Task: estimate the DFT-r2SCAN result for rhombohedral intermetallic Ta2CrFe3 in R-3m.
Answer: compression modulus 199 GPa

Q: What does rVV10 give for Hf2ZrS4Se2 in P3m1?
A: The compression modulus is 38 GPa.

Q: What does DFT-r2SCAN give for orthorhombic MgB2C2 in Pnnm?
A: The compression modulus is 147 GPa.

Task: estimate the DFT-PBEsol result for Mg4SSe2Te in P-4m2.
Answer: compression modulus 47 GPa

Task: estimate the DFT-r2SCAN result for cubic intermetallic CaTi2Al20 in Fd-3m.
Answer: compression modulus 90 GPa

Task: estimate the DFT-r2SCAN result for monoclinic hafnium zirconium nickel phosphide HfZrNiP in P2_1/m.
Answer: compression modulus 169 GPa

Q: What does DFT-r2SCAN give for orthorhombic intermetallic V3Co5 in Cmmm?
A: The compression modulus is 211 GPa.

Q: What does DFT-r2SCAN give for Sc8CO3N3 in R-3m?
A: The compression modulus is 171 GPa.

Task: estimate the r2SCAN+U result for rhombohedral cobalt rhodium titanium oxide CoRh2TiO6 in R3.
Answer: compression modulus 223 GPa

Task: estimate the DFT-r2SCAN result for Ca2Ir3Al9 in Cmcm.
Answer: compression modulus 120 GPa

Task: estimate the r2SCAN+U+rVV10 result for monoclinic iron tungsten chloride FeWCl5 in C2/c.
Answer: compression modulus 21 GPa

Task: estimate the DFT-r2SCAN result for YAl6 in P4/nbm.
Answer: compression modulus 76 GPa